{"formula": "ScS", "sg": "P-6m2", "xc": "PET-OMAD-S (machine-learned potential)", "entropy at 298.15 K [J/(mol K)]": 48.50}
{"formula": "CaLaSn2", "sg": "Amm2, orthorhombic", "xc": "DFT-r2SCAN", "energy above the convex hull [meV per atom]": 32, "energy of cohesion [eV atom⁻¹]": 3.96, "DOS(EF) [per eV per atom]": 0.65, "Sommerfeld parameter γ from the bare DOS at EF [mJ/(mol K²)]": 6.16, "density [g/cm³]": 5.53, "heat of formation with spin-orbit effects included [eV atom⁻¹]": -0.827}